DFT results

ZB GaAs, Se-Si pair (Se<sub>As</sub>–Si<sub>Ga</sub>)
functional: HSE06
remark: shallow levels aren't counted
highest stable charge: 2 e
lowest stable charge: 0 e

monoclinic ZrO<sub>2</sub>, F-F pair (F<sub>O</sub>–F<sub>O</sub>)
functional: HSE06
remark: shallow levels aren't counted
highest stable charge: 2 e
lowest stable charge: 0 e

wurtzite AlN in P63mc, C on N's site next to Sc on Al's site
functional: HSE06
remark: C_N–Sc_Al(+4) may not be converged; shallow levels aren't counted
highest stable charge: 4 e

4H-SiC in P63mc, Ge on Si's site next to interstitial H
functional: HSE06
remark: shallow levels aren't counted
highest stable charge: 1 e
lowest stable charge: -1 e

β-Ga<sub>2</sub>O<sub>3</sub> in C2/m, monoclinic, C-Li pair (C<sub>O</sub>–Li<sub>Ga</sub>)
functional: HSE06
remark: C_O–Li_Ga(+4) has rearranged away from the named sites; shallow levels aren't counted
highest stable charge: 4 e

InGaZnO<sub>4</sub> (indium gallium zinc oxide) in P2/m, monoclinic, N-vacancy pair (N<sub>O</sub>–V<sub>Ga</sub>), ordered alloy phase
functional: HSE06
remark: the host may rearrange around N_O–v_Ga(+4); N_O–v_Ga(+4) may not be converged; shallow levels aren't counted
highest stable charge: 4 e

diamond-cubic Ge in Fd-3m, cubic, As–vacancy pair (E center) (As<sub>Ge</sub>–V<sub>Ge</sub>)
functional: HSE06
remark: shallow levels aren't counted
highest stable charge: 0 e
lowest stable charge: -3 e

anatase TiO<sub>2</sub>, Al-N pair (Al<sub>Ti</sub>–N<sub>O</sub>)
functional: HSE06
remark: Al_Ti–N_O(+6) may not be converged; shallow levels aren't counted
highest stable charge: 6 e

monoclinic HfO2 in P21/c, Lu on Hf's site next to Nb on Hf's site
functional: HSE06
remark: shallow levels aren't counted
highest stable charge: 1 e
lowest stable charge: -2 e

diamond (C), Be-P pair (Be<sub>C</sub>–P<sub>C</sub>)
functional: HSE06
remark: shallow levels aren't counted
highest stable charge: 1 e
lowest stable charge: -1 e

zinc-blende BAs, arsenic–boron divacancy (V<sub>As</sub>–V<sub>B</sub>)
functional: HSE06
remark: v_As–v_B can rearrange into a lower defect; shallow levels aren't counted
highest stable charge: 1 e
lowest stable charge: -3 e